First-principles data

BaRh<sub>2</sub>Cu (R-3m)
functional: rev-vdW-DF2
unit-cell volume (hexagonal axes): 270.9 Å³
number of formula units Z: 3

alpha-cristobalite SiO<sub>2</sub>
functional: PBE
unit-cell volume: 182.2 Å³
number of formula units Z: 4

Pb<sub>5</sub>ZnS<sub>3</sub>Se<sub>3</sub> (R3)
functional: r2SCAN+rVV10+SOC
unit-cell volume (hexagonal axes): 1144 Å³
number of atoms in the cell: 36

FeAs2 (Pnnm)
functional: SevenNet-l3i5 (machine-learned potential)
unit-cell volume (Z = 2): 92.35 Å³
volume per atom: 15.39 Å³